Simulation summary

- Zr5MoZn4 (P4/mmm): r2SCAN V/N 18.5 Å3/atom
- V2MoRh (P4/mmm): r2SCAN V/N 13.9 Å3/atom
- ScMgNa7Ge4Se12 (P2): r2SCAN V/N 24.7 Å3/atom
- Na2Li2Mn2P2S (I4mm): r2SCAN V/N 17.5 Å3/atom
- GdAt3 (R-3): r2SCAN+rVV10 V/N 45.7 Å3/atom
- B2 InPd, +1.5% uniaxial strain along [111]: SOGGA V/N 17.0 Å3/atom
- AlRuMnTi (F-43m): PBEsol V/N 13.3 Å3/atom
- chalcopyrite SnZnSb2: r2SCAN+SOC V/N 31.6 Å3/atom